{"compound": "Li2UAt6", "space_group": "P-31m, #162", "method": "r²SCAN+rVV10", "electron band mass [m_e]": 9.20}